BPH in Cm / DFT (r2SCAN) / unit cell volume: 546.2 Å³ / number of atoms in the cell: 48 / volume per atom: 11.38 Å³